DFT results

crystal, symmetry, theory, volume of the conventional unit cell [Å³], number of atoms in the cell
GaMg2N4P, Pmn2_1, DFT (r2SCAN), 175.6, 16